| Compound | Symmetry | Functional | Unit-cell volume [Å³] | Number of atoms in the cell |
|---|---|---|---|---|
| BaRuCoAs$_{2}$ | I$\bar{4}$m2, No. 119 | hybrid DFT (HSE06) | 201.9 | 10 |